Calculated properties

Compound & Symmetry & Functional & Result \\
\hline
Cd2AsBr & I-42d & r²SCAN & unit cell volume (Z = 4) 500.7 Å³ \\
Hg4In3Ga5S16 & I-4 & r²SCAN+rVV10 & unit cell volume 1330 Å³; number of formula units Z 2 \\
trigonal Hf$_{9}$MgCa$_{2}$N$_{3}$ & P$\bar{3}$m1, trigonal & PBEsol & unit cell volume 273.5 Å³; number of formula units Z 1 \\
Cu3As & P6322 & HSE06 & volume of the conventional unit cell 123.7 Å³; number of formula units Z 2; volume per atom 15.47 Å³ \\
cubic Ga$_{6}$Ca$_{4}$O$_{13}$ & I$\bar{4}$3m, cubic & LDA & cell volume V (46 atoms) 712.6 Å³ \\
NaBiHf2O6 & Amm2 & SevenNet-l3i5 (machine-learned potential) & unit cell volume 284.5 Å³; number of formula units Z 2; volume per atom 14.23 Å³ \\
ScIr2Cd & Fm-3m & PBEsol & volume of the unit cell (Z = 4) 258.2 Å³ \\
Ge3S2Se2Te2 & P3m1 & LDA & volume of the unit cell 194.5 Å³; number of formula units Z 1 \\
monoclinic Ru$_{4}$NbTaSc$_{2}$Si$_{4}$ & Pm, monoclinic & r²SCAN & unit-cell volume (12 atoms) 183.0 Å³ \\
tetragonal CuNiMg$_{4}$ & I422, tetragonal & BEEF-vdW & cell volume V 215.1 Å³; number of formula units Z 2 \\
Be4OF6 & P42/nmc & r²SCAN+rVV10 & cell volume 204.4 Å³; number of formula units Z 2; volume per atom 9.290 Å³ \\
tetragonal RhNbTaTi & P4mm, tetragonal & r²SCAN & volume of the unit cell (4 atoms) 65.86 Å³ \\